{"formula": "NiSn", "sg": "P6/mmm, no. 191", "xc": "r2SCAN", "energy width ΔE of the hyperbolic window [eV]": 0.00, "mean imaginary part of the interband dielectric function from 800 to 2500 nm": 34}